DFT results

barium nitridoborate (P212121), holes in the valence band by HSE06 + SOC (remark: The holes are so heavy that they may hop rather than move in bands, which the calculation assumes) => Seebeck coefficient S at T = 900 K and doping concentration 1e+18 cm⁻³ 816 uV/K, Seebeck coefficient S at T = 900 K and doping concentration 1e+19 cm⁻³ 618 uV/K, Seebeck coefficient S at T = 900 K and doping concentration 1e+20 cm⁻³ 419 uV/K, Seebeck coefficient S at T = 900 K and doping concentration 1e+21 cm⁻³ 219 uV/K
CaS6Sr (C2), n-type carriers by r²SCAN + SOC => Seebeck coefficient S at T = 900 K and doping concentration 1e+18 cm⁻³ -727 uV/K, Seebeck coefficient S at T = 900 K and doping concentration 1e+19 cm⁻³ -536 uV/K, Seebeck coefficient S at T = 900 K and doping concentration 1e+20 cm⁻³ -342 uV/K, Seebeck coefficient S at T = 900 K and doping concentration 1e+21 cm⁻³ -169 uV/K
LiDyO2 (Pnma), holes by HSE06 => Seebeck coefficient S at T = 900 K and doping concentration 1e+18 cm⁻³ 891 uV/K, Seebeck coefficient S at T = 900 K and doping concentration 1e+19 cm⁻³ 693 uV/K, Seebeck coefficient S at T = 900 K and doping concentration 1e+20 cm⁻³ 495 uV/K, Seebeck coefficient S at T = 900 K and doping concentration 1e+21 cm⁻³ 297 uV/K
BiTaO4 (P-1), electrons by HSE06 + SOC => Seebeck coefficient S at T = 900 K and doping concentration 1e+18 cm⁻³ -744 uV/K, Seebeck coefficient S at T = 900 K and doping concentration 1e+19 cm⁻³ -546 uV/K, Seebeck coefficient S at T = 900 K and doping concentration 1e+20 cm⁻³ -347 uV/K, Seebeck coefficient S at T = 900 K and doping concentration 1e+21 cm⁻³ -148 uV/K
KOTl (C2/m), n-type carriers by r²SCAN + SOC => Seebeck coefficient S at T = 900 K and doping concentration 1e+18 cm⁻³ -590 uV/K, Seebeck coefficient S at T = 900 K and doping concentration 1e+19 cm⁻³ -393 uV/K, Seebeck coefficient S at T = 900 K and doping concentration 1e+20 cm⁻³ -204 uV/K, Seebeck coefficient S at T = 900 K and doping concentration 1e+21 cm⁻³ -62 uV/K
CuSScSe (C2/m), n-type carriers by r²SCAN + SOC (remark: The undoped crystal's own electrons and holes change the coefficient by 10 μV/K or more up to 10¹⁸ per cm³ at 900 K, and the second set's often at heavier doping and lower temperature too. Those values hang on the gap, and on giving electrons and holes the same relaxation time. r2SCAN usually makes a gap too narrow. HSE06 gives these bands a gap of 1.63 eV) => Seebeck coefficient S at T = 900 K and doping concentration 1e+18 cm⁻³ -455 uV/K, Seebeck coefficient S at T = 900 K and doping concentration 1e+19 cm⁻³ -536 uV/K, Seebeck coefficient S at T = 900 K and doping concentration 1e+20 cm⁻³ -343 uV/K, Seebeck coefficient S at T = 900 K and doping concentration 1e+21 cm⁻³ -162 uV/K
CHo2N2O2 (P-3m1), n-type carriers by HSE06 => Seebeck coefficient S at T = 900 K and doping concentration 1e+18 cm⁻³ -608 uV/K, Seebeck coefficient S at T = 900 K and doping concentration 1e+19 cm⁻³ -411 uV/K, Seebeck coefficient S at T = 900 K and doping concentration 1e+20 cm⁻³ -222 uV/K, Seebeck coefficient S at T = 900 K and doping concentration 1e+21 cm⁻³ -93 uV/K
strontium hafnium oxide (Imma), holes in the valence band by r²SCAN + SOC => Seebeck coefficient S at T = 900 K and doping concentration 1e+18 cm⁻³ 887 uV/K, Seebeck coefficient S at T = 900 K and doping concentration 1e+19 cm⁻³ 689 uV/K, Seebeck coefficient S at T = 900 K and doping concentration 1e+20 cm⁻³ 491 uV/K, Seebeck coefficient S at T = 900 K and doping concentration 1e+21 cm⁻³ 294 uV/K
C3Y4 (I-43d), holes in the valence band by r²SCAN + SOC (remark: The undoped crystal's own electrons and holes change the coefficient by 10 μV/K or more up to 10¹⁸ per cm³ at 900 K, and the second set's often at heavier doping and lower temperature too. Those values hang on the gap, and on giving electrons and holes the same relaxation time. r2SCAN usually makes a gap too narrow. HSE06 gives these bands a gap of 1.13 eV) => Seebeck coefficient S at T = 900 K and doping concentration 1e+18 cm⁻³ 402 uV/K, Seebeck coefficient S at T = 900 K and doping concentration 1e+19 cm⁻³ 391 uV/K, Seebeck coefficient S at T = 900 K and doping concentration 1e+20 cm⁻³ 207 uV/K, Seebeck coefficient S at T = 900 K and doping concentration 1e+21 cm⁻³ 71 uV/K
Ag2Ba3S4 (C2/m), holes in the valence band by r²SCAN + SOC => Seebeck coefficient S at T = 900 K and doping concentration 1e+18 cm⁻³ 761 uV/K, Seebeck coefficient S at T = 900 K and doping concentration 1e+19 cm⁻³ 563 uV/K, Seebeck coefficient S at T = 900 K and doping concentration 1e+20 cm⁻³ 366 uV/K, Seebeck coefficient S at T = 900 K and doping concentration 1e+21 cm⁻³ 183 uV/K
FLaTe (P63/mmc), holes in the valence band by r²SCAN + SOC (remark: The undoped crystal's own electrons and holes change the coefficient by 10 μV/K or more up to 10¹⁸ per cm³ at 900 K, and the second set's often at heavier doping and lower temperature too. Those values hang on the gap, and on giving electrons and holes the same relaxation time. r2SCAN usually makes a gap too narrow. HSE06 gives these bands a gap of 1.36 eV) => Seebeck coefficient S at T = 900 K and doping concentration 1e+18 cm⁻³ 580 uV/K, Seebeck coefficient S at T = 900 K and doping concentration 1e+19 cm⁻³ 397 uV/K, Seebeck coefficient S at T = 900 K and doping concentration 1e+20 cm⁻³ 221 uV/K, Seebeck coefficient S at T = 900 K and doping concentration 1e+21 cm⁻³ 105 uV/K
Ba3S6Sc2 (I4/mmm), holes in the valence band by r²SCAN + SOC => Seebeck coefficient S at T = 900 K and doping concentration 1e+18 cm⁻³ 610 uV/K, Seebeck coefficient S at T = 900 K and doping concentration 1e+19 cm⁻³ 414 uV/K, Seebeck coefficient S at T = 900 K and doping concentration 1e+20 cm⁻³ 223 uV/K, Seebeck coefficient S at T = 900 K and doping concentration 1e+21 cm⁻³ 89 uV/K
β-FeP4 (C2/c), holes by r²SCAN + SOC (remark: The undoped crystal's own electrons and holes change the coefficient by 10 μV/K or more up to 10¹⁸ per cm³ at 900 K, and the second set's often at heavier doping and lower temperature too. Those values hang on the gap, and on giving electrons and holes the same relaxation time. r2SCAN usually makes a gap too narrow) => Seebeck coefficient S at T = 900 K and doping concentration 1e+18 cm⁻³ 402 uV/K, Seebeck coefficient S at T = 900 K and doping concentration 1e+19 cm⁻³ 531 uV/K, Seebeck coefficient S at T = 900 K and doping concentration 1e+20 cm⁻³ 340 uV/K, Seebeck coefficient S at T = 900 K and doping concentration 1e+21 cm⁻³ 150 uV/K
copper silver sulfide (Cmcm), holes in the valence band by r²SCAN + SOC (remark: The undoped crystal's own electrons and holes change the coefficient by 10 μV/K or more up to 10¹⁹ per cm³ at 600 K and up to 10²⁰ at 900 K, and the second set's often at heavier doping and lower temperature too. Those values, of which some even have their sign reversed, hang on the gap, and on giving electrons and holes the same relaxation time. r2SCAN usually makes a gap too narrow. HSE06 gives these bands a gap of 1.03 eV) => Seebeck coefficient S at T = 900 K and doping concentration 1e+20 cm⁻³ 237 uV/K, Seebeck coefficient S at T = 900 K and doping concentration 1e+21 cm⁻³ 120 uV/K
BiCaCuS3 (P21/m), holes in the valence band by r²SCAN + SOC (remark: The undoped crystal's own electrons and holes change the coefficient by 10 μV/K or more up to 10¹⁹ per cm³ at 600 K and up to 10²⁰ at 900 K, and the second set's often at heavier doping and lower temperature too. Those values, of which some even have their sign reversed, hang on the gap, and on giving electrons and holes the same relaxation time. r2SCAN usually makes a gap too narrow. HSE06 gives these bands a gap of 1.22 eV) => Seebeck coefficient S at T = 900 K and doping concentration 1e+18 cm⁻³ -60 uV/K, Seebeck coefficient S at T = 900 K and doping concentration 1e+19 cm⁻³ 103 uV/K, Seebeck coefficient S at T = 900 K and doping concentration 1e+20 cm⁻³ 285 uV/K, Seebeck coefficient S at T = 900 K and doping concentration 1e+21 cm⁻³ 96 uV/K
BaAg2SnSe2S2 (C2), electrons by HSE06 + SOC => Seebeck coefficient S at T = 900 K and doping concentration 1e+18 cm⁻³ -488 uV/K, Seebeck coefficient S at T = 900 K and doping concentration 1e+19 cm⁻³ -295 uV/K, Seebeck coefficient S at T = 900 K and doping concentration 1e+20 cm⁻³ -132 uV/K, Seebeck coefficient S at T = 900 K and doping concentration 1e+21 cm⁻³ -67 uV/K
As4GeTe7 (P-3m1), holes in the valence band by r²SCAN + SOC (remark: The undoped crystal's own electrons and holes change the coefficient by 10 μV/K or more up to 10¹⁸ per cm³ at 300 K, up to 10¹⁹ at 600 K and up to 10²⁰ at 900 K, and the second set's often at heavier doping and lower temperature too. Those values, of which some even have their sign reversed, hang on the gap, and on giving electrons and holes the same relaxation time. r2SCAN usually makes a gap too narrow) => Seebeck coefficient S at T = 900 K and doping concentration 1e+20 cm⁻³ 157 uV/K, Seebeck coefficient S at T = 900 K and doping concentration 1e+21 cm⁻³ 81 uV/K
palladous sulfate (C2/c), holes in the valence band by HSE06 + SOC (remark: The holes are so heavy that they may hop rather than move in bands, which the calculation assumes) => Seebeck coefficient S at T = 900 K and doping concentration 1e+18 cm⁻³ 832 uV/K, Seebeck coefficient S at T = 900 K and doping concentration 1e+19 cm⁻³ 634 uV/K, Seebeck coefficient S at T = 900 K and doping concentration 1e+20 cm⁻³ 435 uV/K, Seebeck coefficient S at T = 900 K and doping concentration 1e+21 cm⁻³ 235 uV/K
Y4Al2O9 (P21/c), electrons by HSE06 + SOC => Seebeck coefficient S at T = 900 K and doping concentration 1e+18 cm⁻³ -542 uV/K, Seebeck coefficient S at T = 900 K and doping concentration 1e+19 cm⁻³ -345 uV/K, Seebeck coefficient S at T = 900 K and doping concentration 1e+20 cm⁻³ -162 uV/K
argentic oxide (P21/c), n-type carriers by HSE06 + SOC => Seebeck coefficient S at T = 900 K and doping concentration 1e+18 cm⁻³ -274 uV/K, Seebeck coefficient S at T = 900 K and doping concentration 1e+19 cm⁻³ -463 uV/K, Seebeck coefficient S at T = 900 K and doping concentration 1e+20 cm⁻³ -317 uV/K, Seebeck coefficient S at T = 900 K and doping concentration 1e+21 cm⁻³ -134 uV/K
Li2TaNbO6 (R3), electrons by HSE06 + SOC => Seebeck coefficient S at T = 900 K and doping concentration 1e+18 cm⁻³ -838 uV/K, Seebeck coefficient S at T = 900 K and doping concentration 1e+19 cm⁻³ -639 uV/K, Seebeck coefficient S at T = 900 K and doping concentration 1e+20 cm⁻³ -441 uV/K, Seebeck coefficient S at T = 900 K and doping concentration 1e+21 cm⁻³ -244 uV/K
BiInS (C2/m), electrons by r²SCAN + SOC (remark: The undoped crystal's own electrons and holes change the coefficient by 10 μV/K or more up to 10¹⁸ per cm³ at 600 K and up to 10¹⁹ at 900 K, and the second set's often at heavier doping and lower temperature too. Those values hang on the gap, and on giving electrons and holes the same relaxation time. r2SCAN usually makes a gap too narrow. HSE06 gives these bands a gap of 0.41 eV) => Seebeck coefficient S at T = 900 K and doping concentration 1e+18 cm⁻³ -34 uV/K, Seebeck coefficient S at T = 900 K and doping concentration 1e+19 cm⁻³ -151 uV/K, Seebeck coefficient S at T = 900 K and doping concentration 1e+20 cm⁻³ -135 uV/K
tantalum(III) nitride (P-62m), holes in the valence band by HSE06 + SOC => Seebeck coefficient S at T = 900 K and doping concentration 1e+18 cm⁻³ -2 uV/K, Seebeck coefficient S at T = 900 K and doping concentration 1e+19 cm⁻³ -2 uV/K, Seebeck coefficient S at T = 900 K and doping concentration 1e+20 cm⁻³ -2 uV/K, Seebeck coefficient S at T = 900 K and doping concentration 1e+21 cm⁻³ 0 uV/K
O5Sr2W (Pnma), n-type carriers by HSE06 + SOC => Seebeck coefficient S at T = 900 K and doping concentration 1e+18 cm⁻³ -742 uV/K, Seebeck coefficient S at T = 900 K and doping concentration 1e+19 cm⁻³ -544 uV/K, Seebeck coefficient S at T = 900 K and doping concentration 1e+20 cm⁻³ -344 uV/K, Seebeck coefficient S at T = 900 K and doping concentration 1e+21 cm⁻³ -138 uV/K
3R-AgO2Sc, n-type carriers by HSE06 + SOC => Seebeck coefficient S at T = 900 K and doping concentration 1e+18 cm⁻³ -621 uV/K, Seebeck coefficient S at T = 900 K and doping concentration 1e+19 cm⁻³ -423 uV/K, Seebeck coefficient S at T = 900 K and doping concentration 1e+20 cm⁻³ -236 uV/K, Seebeck coefficient S at T = 900 K and doping concentration 1e+21 cm⁻³ -122 uV/K
CdI2-type silicon(IV) sulfide, holes in the valence band by HSE06 + SOC => Seebeck coefficient S at T = 900 K and doping concentration 1e+18 cm⁻³ 787 uV/K, Seebeck coefficient S at T = 900 K and doping concentration 1e+19 cm⁻³ 589 uV/K, Seebeck coefficient S at T = 900 K and doping concentration 1e+20 cm⁻³ 391 uV/K, Seebeck coefficient S at T = 900 K and doping concentration 1e+21 cm⁻³ 196 uV/K
As4HgIn4Se (R3m), holes in the valence band by r²SCAN + SOC (remark: The undoped crystal's own electrons and holes change the coefficient by 10 μV/K or more up to 10¹⁹ per cm³ at 300 K, up to 10¹⁹ at 600 K and up to 10²⁰ at 900 K, and the second set's often at heavier doping and lower temperature too. Those values, of which some even have their sign reversed, hang on the gap, and on giving electrons and holes the same relaxation time. r2SCAN can close a real gap) => Seebeck coefficient S at T = 900 K and doping concentration 1e+18 cm⁻³ -71 uV/K, Seebeck coefficient S at T = 900 K and doping concentration 1e+20 cm⁻³ 207 uV/K, Seebeck coefficient S at T = 900 K and doping concentration 1e+21 cm⁻³ 111 uV/K
UO3 (Pm-3m), holes by r²SCAN + SOC (remark: The undoped crystal's own electrons and holes change the coefficient by 10 μV/K or more up to 10¹⁸ per cm³ at 900 K, and the second set's often at heavier doping and lower temperature too. Those values hang on the gap, and on giving electrons and holes the same relaxation time. r2SCAN usually makes a gap too narrow. HSE06 gives these bands a gap of 2.39 eV) => Seebeck coefficient S at T = 900 K and doping concentration 1e+18 cm⁻³ 578 uV/K, Seebeck coefficient S at T = 900 K and doping concentration 1e+19 cm⁻³ 465 uV/K, Seebeck coefficient S at T = 900 K and doping concentration 1e+20 cm⁻³ 273 uV/K, Seebeck coefficient S at T = 900 K and doping concentration 1e+21 cm⁻³ 107 uV/K
Bi7O18Ta3 (P1), holes in the valence band by HSE06 (remark: The holes are so heavy that they may hop rather than move in bands, which the calculation assumes) => Seebeck coefficient S at T = 900 K and doping concentration 1e+18 cm⁻³ 705 uV/K, Seebeck coefficient S at T = 900 K and doping concentration 1e+19 cm⁻³ 507 uV/K, Seebeck coefficient S at T = 900 K and doping concentration 1e+20 cm⁻³ 307 uV/K, Seebeck coefficient S at T = 900 K and doping concentration 1e+21 cm⁻³ 102 uV/K
Br5CdCs3 (I4/mcm), n-type carriers by r²SCAN + SOC => Seebeck coefficient S at T = 900 K and doping concentration 1e+18 cm⁻³ -550 uV/K, Seebeck coefficient S at T = 900 K and doping concentration 1e+19 cm⁻³ -354 uV/K, Seebeck coefficient S at T = 900 K and doping concentration 1e+20 cm⁻³ -168 uV/K
CsLaTe3Zn (Cmcm), holes in the valence band by r²SCAN + SOC => Seebeck coefficient S at T = 900 K and doping concentration 1e+18 cm⁻³ 667 uV/K, Seebeck coefficient S at T = 900 K and doping concentration 1e+19 cm⁻³ 469 uV/K, Seebeck coefficient S at T = 900 K and doping concentration 1e+20 cm⁻³ 276 uV/K, Seebeck coefficient S at T = 900 K and doping concentration 1e+21 cm⁻³ 109 uV/K
BO4SrY (Pnma), holes in the valence band by HSE06 + SOC => Seebeck coefficient S at T = 900 K and doping concentration 1e+18 cm⁻³ 817 uV/K, Seebeck coefficient S at T = 900 K and doping concentration 1e+19 cm⁻³ 618 uV/K, Seebeck coefficient S at T = 900 K and doping concentration 1e+20 cm⁻³ 420 uV/K, Seebeck coefficient S at T = 900 K and doping concentration 1e+21 cm⁻³ 224 uV/K